Simulation summary

manganese(II) hexacyanoferrate(II) [P-31m] by HSE06 -> calculated VBM–CBM gap 4.89 eV
Hf2ZrPtAu2Al3 [Amm2] by r2SCAN -> volume-normalised absorption cross-section of a small spherical particle in water over 400–700 nm 13 μm²/μm³, volume-normalised absorption cross-section of a small spherical particle in water over 700–1350 nm 4.8 μm²/μm³
nickel stannate [R3c] by r²SCAN+U -> average vibrational frequency of the nickel atoms 230 cm^-1, average vibrational frequency of the tin atoms 210 cm^-1, average vibrational frequency of the oxygen atoms 461 cm^-1
Li4CrSbPo2O12 [P1] by r2SCAN -> hull distance 135 meV/atom, cohesive energy of the solid 4.12 eV per atom, volumetric mass density 6.02 g/cc, E_form (SOC) -1.511 eV per atom
Au5In9Sn [Cm], Zn atom occupying an Au lattice site (Zn_Au) (site 1 of 5), 1 in 15 by MACE-MPA-0 (machine-learned potential) -> substitutional energy 0.81 eV
antiperovskite Ca3SnO, Ca interstitial migration, ion charge: 2, path: the easiest by r²SCAN on a learned potential's paths -> diffusion energy barrier 0.32 eV
HfRu2Zn [P4/mmm] by r2SCAN (remark: metallic, and in good metals electrons carry most of the heat) -> Pugh ratio (K/G) 2.19, longitudinal wave speed cL 5.18 km s⁻¹, shear wave velocity 2.76 km s⁻¹, mean acoustic wave velocity 3.08 km s⁻¹, Debye temperature 371 K, minimum lattice thermal conductivity 0.97 W/m·K
HfNbAg [I4mm], on the lattice of HfZrAg by MACE-MPA-0 (machine-learned potential) -> shear modulus (VRH average) 15.54 GPa, Hill Young's modulus EH 43.61 GPa, elastic constant C11 90.91 GPa, elastic constant C12 57.89 GPa, elastic constant C13 77.40 GPa, elastic constant C33 84.76 GPa